DFT results

At the SevenNet-0 (machine-learned potential) level, tetragonal Ni2SSe [P-4m2] shows a unit cell volume of 69.23 Å³ and a number of formula units Z of 1.
According to r2SCAN+rVV10, GeSi3 [R-3m] has a cell volume V (hexagonal axes) of 493.9 Å³, a number of atoms in the cell of 24 and a volume per atom of 20.58 Å³.
According to PET-MAD-S 1.6 (machine-learned potential), cubic Mo2NbTa [Fm-3m] has a unit cell volume of 268.9 Å³ and a number of formula units Z of 4.
According to MACE-MPA-0+D3(BJ) (machine-learned potential), hexagonal Al2NP [P-6m2] (remark: doubtful: it relaxed to a cell whose proportions differ from the given one's by over 8%) has a volume of the conventional unit cell (Z = 1) of 68.10 Å³ and a volume per atom of 17.02 Å³.
At the AM05 level, cubic Ag4PtNb [F-43m] shows a volume of the unit cell (Z = 4) of 399.4 Å³.
According to HSE12, Ti2ZnSn [I4/mmm] has a cell volume V of 135.9 Å³ and a number of formula units Z of 2.
At the GFN1-xTB (tight binding) level, rhombohedral In5P3As2 [R3m] shows a conventional cell volume (hexagonal axes) of 813.4 Å³ and a number of formula units Z of 3.
At the LDA level, cubic barium stannate [Pm-3m] shows a unit cell volume of 68.91 Å³ and a number of formula units Z of 1.
According to PBEsol, tetragonal Ag3ZnCu2Gd6 [I4mm] has a volume of the conventional unit cell of 534.4 Å³, a number of formula units Z of 2 and a volume per atom of 22.27 Å³.
At the MACE-MPA-0 (machine-learned potential) level, tetragonal TiHfSr2O6 [I4/m] shows a cell volume V of 261.7 Å³ and a number of atoms in the cell of 20.
According to r2SCAN, rhombohedral Ga2NaKH8 [R-3m] has a unit cell volume (hexagonal axes) of 477.4 Å³, a number of atoms in the cell of 36 and a volume per atom of 13.26 Å³.
At the r2SCAN level, rhombohedral NbVSiN [R3m] shows a unit cell volume (hexagonal axes) of 150.5 Å³ and a number of atoms in the cell of 12.
At the r2SCAN level, Cs3Ga13As10 [P42/mmc] shows a cell volume of 1269 Å³ and a number of atoms in the cell of 52.
At the LDA level, orthorhombic VSbO5 [Amm2] shows a unit cell volume of 170.1 Å³ and a number of formula units Z of 2.
At the HSE06 level, tetragonal AlPt2TiCa [I-4m2] shows a unit cell volume (Z = 2) of 192.4 Å³.
According to HSE06, trigonal Sn2Ir2Mg [P-3m1] has a volume of the unit cell (5 atoms) of 93.18 Å³ and a volume per atom of 18.64 Å³.
At the LDA level, Li2ZnSi [F-43m] shows a volume of the conventional unit cell (Z = 4) of 203.6 Å³ and a volume per atom of 12.72 Å³.
According to PBEsol, orthorhombic Sn2Cu4LuLa3 [Amm2] has a unit cell volume (20 atoms) of 443.0 Å³.
At the r2SCAN level, rhombohedral BaCN2 (barium cyanamide) [R-3c] shows a conventional cell volume (hexagonal axes) of 1442 Å³, a number of atoms in the cell of 72 and a volume per atom of 20.03 Å³.
At the HSE06 level, hexagonal AlCd2 [P-62m] shows a conventional cell volume (9 atoms) of 192.9 Å³.
At the SevenNet-l3i5 (machine-learned potential) level, MnGeN2 [R-3m] (remark: not the ground state) shows a volume of the conventional unit cell (hexagonal axes) of 134.5 Å³ and a number of atoms in the cell of 12.
According to LDA, Al4C2Ge [R3m] has a unit cell volume (hexagonal axes) of 295.3 Å³, a number of formula units Z of 3 and a volume per atom of 14.06 Å³.
At the r2SCAN+SOC level, Mg2Zn3STe4 [R3m] shows a unit cell volume (hexagonal axes) of 860.0 Å³ and a number of atoms in the cell of 30.
According to HSE06, monoclinic Na6B2O7 [Pc] has a volume of the unit cell (30 atoms) of 365.4 Å³ and a volume per atom of 12.18 Å³.
According to HSE12s, monoclinic Sc5GeSeS4 [C2/m] has a volume of the unit cell (Z = 2) of 444.0 Å³ and a volume per atom of 20.18 Å³.
At the r2SCAN level, orthorhombic Cs2P2SO5 [Imm2] shows a unit cell volume of 475.0 Å³ and a number of atoms in the cell of 20.
According to r2SCAN+U, NaCoO2 [Pna21] has a conventional cell volume (16 atoms) of 201.4 Å³.
At the r2SCAN level, IrPtAl2 [Cmmm] shows a cell volume V (Z = 2) of 111.4 Å³ and a volume per atom of 13.92 Å³.
At the SevenNet-l3i5 (machine-learned potential) level, perovskite SrIrO3 [Pnma] shows a volume of the unit cell (Z = 4) of 254.7 Å³.
At the PBE level, rhombohedral VSiC2 [R3m] shows a unit-cell volume (hexagonal axes, Z = 3) of 132.8 Å³.
At the HSE06 level, rhombohedral ZnSnB2O6 [R-3] shows a cell volume V (hexagonal axes) of 290.1 Å³, a number of atoms in the cell of 30 and a volume per atom of 9.670 Å³.
According to r2SCAN, monoclinic Ni5Pt4FeMn3 [Cm] (remark: not the ground state) has a unit cell volume (Z = 2) of 339.6 Å³.